Simulation summary

DFT (r2SCAN) gives tetragonal Zr2CuAu (#99) a ħω_p (intraband, unscreened) of 4.63 eV, a lowest unscreened intraband plasma energy over electric-field directions of 4.17 eV, a position of the lowest plasmon resonance of 13.79 eV, a solar absorptance at zero transmittance of 44 %, a T_vis of a 10 nm film of 17 % and a width of the hyperbolic region of 0.00 eV.
DFT (r2SCAN) gives trigonal Ti2VCo3 (#164) a ħω_p (intraband, unscreened) of 3.44 eV, a lowest unscreened intraband plasma energy over electric-field directions of 3.32 eV, a position of the lowest plasmon resonance of 15.85 eV, a solar absorptance at zero transmittance of 47 %, a T_vis of a 10 nm film of 19 % and a width of the hyperbolic region of 0.00 eV.
r2SCAN+rVV10 gives Hf4PTe5 (C2/m) a ħω_p (intraband, unscreened) of 2.28 eV, a lowest unscreened intraband plasma energy over electric-field directions of 1.08 eV, a position of the lowest plasmon resonance of 18.28 eV, a solar absorptance at zero transmittance of 56 %, a T_vis of a 10 nm film of 30 % and a width of the hyperbolic region of 0.34 eV.
DFT (r2SCAN) gives rhombohedral YHfN2 (#166) a ħω_p (intraband, unscreened) of 6.40 eV, a lowest unscreened intraband plasma energy over electric-field directions of 6.22 eV, a position of the lowest plasmon resonance of 2.52 eV, an extent of the optically clear region above the plasmon energy of 0.54 eV, a plasmonic quality factor −ε1/ε2 at 633 nm of 5.0 and a solar absorptance at zero transmittance of 27 %.
DFT (r2SCAN) gives CuGe (P63/mmc) a ħω_p (intraband, unscreened) of 8.65 eV, a lowest unscreened intraband plasma energy over electric-field directions of 7.99 eV, a position of the lowest plasmon resonance of 16.78 eV, a plasmonic quality factor −ε1/ε2 at 633 nm of 1.3, a solar absorptance at zero transmittance of 19 % and a T_vis of a 10 nm film of 15 %.
DFT (r2SCAN) gives BaRh4As2 (P42/mnm) a ħω_p (intraband, unscreened) of 3.58 eV, a lowest unscreened intraband plasma energy over electric-field directions of 2.54 eV, a position of the lowest plasmon resonance of 16.18 eV, a plasmonic quality factor −ε1/ε2 at 633 nm of 0.29, a solar absorptance at zero transmittance of 39 % and a T_vis of a 10 nm film of 22 %.
DFT (r2SCAN) gives monoclinic Li4Hg4In3 (#10) a ħω_p (intraband, unscreened) of 5.99 eV, a lowest unscreened intraband plasma energy over electric-field directions of 5.44 eV, a position of the lowest plasmon resonance of 10.15 eV, a plasmonic quality factor −ε1/ε2 at 633 nm of 1.3, a solar absorptance at zero transmittance of 20 % and a T_vis of a 10 nm film of 23 %.
DFT (r2SCAN) predicts that tetragonal Ba2RhAuGe (#129) has a ħω_p (intraband, unscreened) of 1.79 eV, a lowest unscreened intraband plasma energy over electric-field directions of 1.43 eV, a position of the lowest plasmon resonance of 9.53 eV, a plasmonic quality factor −ε1/ε2 at 633 nm of 0.23, a solar absorptance at zero transmittance of 51 % and a T_vis of a 10 nm film of 45 %.
DFT (r2SCAN) gives Sc4Zr5 (I4/mmm) a ħω_p (intraband, unscreened) of 3.01 eV, a position of the lowest plasmon resonance of 7.13 eV, a plasmonic quality factor −ε1/ε2 at 633 nm of 0.38, a solar absorptance at zero transmittance of 38 %, a T_vis of a 10 nm film of 30 % and a width of the hyperbolic region of 0.00 eV.
DFT (r2SCAN) predicts that tetragonal BaIn6Sn2 (#123) has a ħω_p (intraband, unscreened) of 4.87 eV, a lowest unscreened intraband plasma energy over electric-field directions of 4.61 eV, a position of the lowest plasmon resonance of 10.93 eV, a plasmonic quality factor −ε1/ε2 at 633 nm of 0.87, a solar absorptance at zero transmittance of 23 % and a T_vis of a 10 nm film of 16 %.
r2SCAN+rVV10 predicts that Ag3Te2S (Cmcm) has a ħω_p (intraband, unscreened) of 2.75 eV, a lowest unscreened intraband plasma energy over electric-field directions of 1.15 eV, a position of the lowest plasmon resonance of 1.77 eV, an extent of the optically clear region above the plasmon energy of 0.00 eV and a solar absorptance at zero transmittance of 64 %.
DFT (r2SCAN) predicts that orthorhombic BaY4S6 (#63) has a ħω_p (intraband, unscreened) of 2.67 eV, a lowest unscreened intraband plasma energy over electric-field directions of 0.88 eV, a position of the lowest plasmon resonance of 1.66 eV, an extent of the optically clear region above the plasmon energy of 1.24 eV, a solar absorptance at zero transmittance of 64 % and a T_vis of a 10 nm film of 83 %.